r2SCAN predicts that YMg₂Ag₄Zn in R3̄m, #166 has a volume of 19.3 Å³/atom.